Simulation summary

According to r2SCAN+rVV10, 6R-lead iodide (R-3m, No. 166) has an electron density of states mass of 0.54 m_e, an effective density of conduction states at 300 K of 9.9e+18 per cm³, a distance to the next conduction band of 0.82 eV, a hole mass of 1.0 m_e, a hole density of states mass of 1.1 m_e and an effective density of valence states at 300 K of 3e+19 per cm³.